First-principles data

orthorhombic LiCdInO3 in Imm2, no. 44, oxygen vacancy defect / a hydrogen-like model (on r2SCAN's band mass) (remark: a hydrogen-like estimate) / HSE06 donor ionization energy: 0.01 eV
tetragonal BaSr3Ti4O12 in I4mm, no. 107, gallium substituting for strontium / the study of a defect in HSE06 (with r2SCAN's lattice and size correction) / HSE06 donor ionization energy: 0.71 eV / HSE06 defect acceptor level above the VBM: 2.75 eV / HSE06 energy separation between the deepest defect level and the nearest band edge: 0.71 eV